{"formula": "LN-type ZnSnO3", "xc": "r²SCAN", "a-axis thermal pressure coefficient at 300 K [MPa/K]": 4.3, "thermal pressure coefficient along the b axis at 300 K [MPa/K]": 4.3, "temperature derivative of thermal pressure in the c direction at 300 K [MPa/K]": 4.0}
{"formula": "MgNi3B2 (magnesium nickel boride)", "sg": "P6422", "xc": "r²SCAN", "a-axis thermal pressure coefficient at 300 K [MPa/K]": 5.5, "thermal pressure coefficient along the b axis at 300 K [MPa/K]": 5.5, "temperature derivative of thermal pressure in the c direction at 300 K [MPa/K]": 5.8}
{"formula": "α-Mg2C3", "xc": "r²SCAN", "a-axis thermal pressure coefficient at 300 K [MPa/K]": 2.0, "thermal pressure coefficient along the b axis at 300 K [MPa/K]": 2.3, "temperature derivative of thermal pressure in the c direction at 300 K [MPa/K]": 2.1}
{"formula": "CoRu7", "sg": "P-6m2", "xc": "r²SCAN", "a-axis thermal pressure coefficient at 300 K [MPa/K]": 6.1, "thermal pressure coefficient along the b axis at 300 K [MPa/K]": 6.1, "temperature derivative of thermal pressure in the c direction at 300 K [MPa/K]": 7.8}
{"formula": "YNi4As2", "sg": "P42/mnm", "xc": "r²SCAN", "a-axis thermal pressure coefficient at 300 K [MPa/K]": 5.7, "thermal pressure coefficient along the b axis at 300 K [MPa/K]": 5.7, "temperature derivative of thermal pressure in the c direction at 300 K [MPa/K]": 6.4}